DFT results

Ag3SbS4 in Pmn21
functional: r2SCAN
energy above hull: 9 meV/atom
cohesive energy: 3.05 eV/atom
density: 4.92 g/cm³
formation energy with spin-orbit coupling: -0.178 eV/atom

ZnIn2SnSb4 in I-42m
functional: r²SCAN+rVV10
energy above hull: 5 meV/atom
cohesive energy: 2.84 eV/atom
density: 5.69 g/cm³
formation energy with spin-orbit coupling: -0.138 eV/atom